With r2SCAN, we obtain for NaTl<sub>2</sub>GaF<sub>6</sub> (No. 225) a total magnetic moment of 0.00 μB per formula unit.
With r²SCAN+U, we obtain for K<sub>2</sub>Ti<sub>3</sub>F<sub>10</sub> (No. 139) a total magnetic moment of 0.00 μB per formula unit.
Calculations on ThIrC<sub>2</sub> (No. 38) with r2SCAN yield a total magnetic moment of 0.00 μB per formula unit.
Calculations on CoTi (No. 221) with PBEsol yield a total magnetic moment of 0.79 μB per formula unit.
With PBE, we obtain for Y<sub>2</sub>Pd<sub>2</sub>In (No. 127) a total magnetic moment of 0.00 μB per formula unit.
With r2SCAN, we obtain for CaTiN<sub>2</sub> (No. 59) a total magnetic moment of 0.00 μB per formula unit.
With r²SCAN+D4, we obtain for C<sub>6</sub>N<sub>4</sub>Cl<sub>4</sub> (No. 12) a total magnetic moment of 0.00 μB per formula unit.
Calculations on GeSb<sub>4</sub>Se<sub>4</sub> (No. 166) with r²SCAN+rVV10 yield a total magnetic moment of 0.00 μB per formula unit.
Calculations on CrCo<sub>2</sub> (No. 71) with HSE06 (remark: doubtful: the cell isn't fully relaxed; another spin order may be lower) yield a total magnetic moment of 3.64 μB per formula unit.
Calculations on Y<sub>2</sub>MnF<sub>8</sub> (No. 12) with r²SCAN+U yield a total magnetic moment of 0.00 μB per formula unit.
With r²SCAN+U+rVV10, we obtain for Cu(HSeO<sub>3</sub>)<sub>2</sub>·2H<sub>2</sub>O (No. 14) a total magnetic moment of 0.00 μB per formula unit.
Calculations on Gd<sub>2</sub>Bi<sub>2</sub>S<sub>3</sub>O<sub>3</sub> (No. 8) with PBEsol+SOC (remark: another spin order may be lower) yield a total magnetic moment of 13.91 μB per formula unit.
Calculations on hafnium diphosphide (HfP<sub>2</sub>) (No. 62) with r²SCAN+rVV10 yield a total magnetic moment of 0.00 μB per formula unit.
Calculations on CdZnGe<sub>2</sub>As<sub>4</sub> (No. 82) with r2SCAN yield a total magnetic moment of 0.00 μB per formula unit.
With PBEsol, we obtain for NaLuO<sub>2</sub> (No. 164) a total magnetic moment of 0.00 μB per formula unit.
With r2SCAN, we obtain for TbReB<sub>4</sub> (No. 55) (remark: 4f moments left out) a total magnetic moment of 0.00 μB per formula unit.